[DFT (r2SCAN)] Sr9Y2Bi2Se9 (space group C2/m): unit cell volume (88 atoms) = 2739 Å³, volume per atom = 31.13 Å³
[r²SCAN+rVV10] SrFe2OS2 (space group Pmmn): unit cell volume (Z = 2) = 220.9 Å³
[r²SCAN+rVV10] Sc2Ge3Te (space group Cmcm): unit cell volume = 482.2 Å³, number of atoms in the cell = 24
[WC] Zn6S5Se (space group P3m1): unit cell volume = 236.5 Å³, number of formula units Z = 1
[MACE-MPA-0 (machine-learned potential)] NbW3Si8 (space group Cmmm): unit cell volume = 328.4 Å³, number of atoms in the cell = 24
[DFT (LDA)] Hf5Mg (space group P4/mmm): unit cell volume (6 atoms) = 125.7 Å³
[PET-OMat-S (machine-learned potential)] CoPt3Cu4 (space group P-1): unit cell volume (Z = 1) = 106.9 Å³, volume per atom = 13.37 Å³
[DFT-PBEsol] Li4TiS4 (space group I-42m): unit cell volume = 363.0 Å³, number of atoms in the cell = 18